According to DFT-r2SCAN, Cd₅Au (P-62m) (spin-restricted) has a density of 10.43 g cm⁻³, a cohesive energy per atom of 1.55 eV atom⁻¹ and an electronic DOS g(EF) of 0.198 per eV per atom.
According to DFT-r2SCAN, Ti5Mn7N2 (I-4m2) has a density of 6.02 g cm⁻³, a cohesive energy per atom of 4.54 eV atom⁻¹ and an electronic DOS g(EF) of 0.57 per eV per atom.
According to r²SCAN+rVV10, Mg8Hg7TcTe16 (R3m) has a density of 5.72 g cm⁻³, a decomposition energy ΔEd (compound minus competing phases) of 82 meV/atom and a cohesive energy per atom of 2.60 eV atom⁻¹.
At the r²SCAN+rVV10 level, amorphous 49.3Ta₂O₅-34.3GeO₂-16.4TiO₂ (mol%) (remark: a learned potential made the glass) shows a density of 6.545 g cm⁻³, an elastic modulus of 83.513 GPa, an average number of nearest neighbors per cation of 5.319, an average bond length d_avg of 1.908 Å and an energy of formation from the elements of -2.773 eV atom⁻¹.